Simulation summary

Task: estimate the strained cells' stresses (r²SCAN) result for Ga1 Li1 S1 Te1 (I2₁2₁2₁).
Answer: longitudinal modulus, as AMSET was given it 63 GPa

Task: estimate the strained cells' stresses (r²SCAN) result for AgCuCdSiSe4 (I-4).
Answer: longitudinal modulus, as AMSET was given it 87 GPa

Task: estimate the strained cells' stresses (r²SCAN+rVV10) result for Hg1 S1 (Pnma) (temperature: 900, carriers: electrons, doping: 19).
Answer: longitudinal modulus, as AMSET was given it 43 GPa